{"formula": "monoclinic Ba2 O4 V1", "sg": "P21/c", "case": "O 1s photoelectron line", "xc": "HSE06 hybrid DFT", "binding energy relative to the valence band maximum [eV]": 528.63}
{"formula": "BaPtAs", "sg": "P213", "xc": "r²SCAN+rVV10", "Ba root mean square displacement (1D RMSD) at 298 K [Å]": 0.104, "Pt root mean square displacement (1D RMSD) at 298 K [Å]": 0.100, "As root mean square displacement (1D RMSD) at 298 K [Å]": 0.101}
{"formula": "tetragonal Ba7 Bi3 O2 (101)", "sg": "I4/mmm", "case": "terminated by half a plane of Ba, with BaO beneath", "xc": "r²SCAN+rVV10", "E_surf [J m⁻²]": 0.6}
{"formula": "Ag2O3", "sg": "Fdd2", "case": "interstitial O, in equilibrium with the phases into which the crystal would decompose", "xc": "r²SCAN with HSE06 band edges", "remark": "further charges may be stable", "formation energy (EF = Eg/2) [eV]": 1.18}
{"formula": "K2La2US6", "sg": "C2/m", "xc": "r²SCAN+rVV10", "density of states effective mass for electrons [m0]": 16, "conduction-band effective DOS at 300 K [cm⁻³]": 1.6e+21, "energy distance to the next-lowest conduction band with the same spin orientation [eV]": 0.21, "hole DOS effective mass [m0]": 22, "effective density of states in the valence band at 300 K [cm⁻³]": 2.6e+21, "VB1–VB2 splitting in the spin channel of the VBM [eV]": 0.02}
{"formula": "monoclinic As2 Cu1 O8 Pb2", "sg": "C2/m", "xc": "r2SCAN meta-GGA", "formation energy relative to the convex hull [meV atom⁻¹]": 13, "atomisation energy per atom [eV per atom]": 4.24, "crystal density [g/cm³]": 6.10, "ΔEf with SOC [eV per atom]": -1.263}
{"formula": "trigonal Cs1 H6 In1 Li1 Rb1", "sg": "P3m1", "case": "+1.6% (0001) biaxial strain, out-of-plane dimension fixed", "xc": "DFT (PBEsol)", "min. optical phonon freq. at Γ (imag. as negative) [cm⁻¹]": 42.29, "mean high-frequency relative permittivity": 3.704, "direction-averaged n(0)": 1.925, "double refraction (ne − no)": 0.077}
{"formula": "monoclinic Ho1 O6 Ru1 Sr2", "sg": "P21/c", "case": "temp. 600 K", "xc": "r2SCAN meta-GGA", "κph ∥ a [W/m·K]": 1.8, "lattice thermal conductivity κl in the b direction [W/m·K]": 1.8, "κL,c [W/m·K]": 1.8}
{"formula": "cubic columbium", "sg": "Im-3m", "case": "-2% (001) biaxial strain", "xc": "PBEsol+DMFT", "largest lasting magnetic moment of any d shell in the paramagnetic regime [Bohr magnetons]": 0.140, "highest instantaneous on-site magnetic moment of the d electrons [Bohr magnetons]": 1.741, "quasi-particle mass in units of the bare band mass": 1.119}
{"formula": "Ni4AuZn5", "sg": "P4/mmm", "xc": "r2SCAN meta-GGA", "free-carrier plasma frequency [eV]": 6.17, "vF,rms [×10⁵ m/s]": 7.62, "λ × ρ0 [×10⁻¹⁶ Ω m²]": 10.8, "minimum plasma frequency [eV]": 5.62, "plasma frequency along the direction where it is highest [eV]": 7.15, "ρλ along the most favorable axis [×10⁻¹⁶ Ω m²]": 8.83}
{"formula": "AlHfTaO6", "sg": "P42nm", "xc": "r²SCAN+D3(BJ)-ATM", "E_form [eV per atom]": -3.4}
{"formula": "Y3Ni4", "sg": "Cmcm", "xc": "r2SCAN meta-GGA", "volume-normalized absorption cross section of a small nanosphere in water (400–700 nm) [μm²/μm³]": 16, "volume-normalized absorption cross section of a small nanosphere in water (700–1350 nm) [μm²/μm³]": 4.5}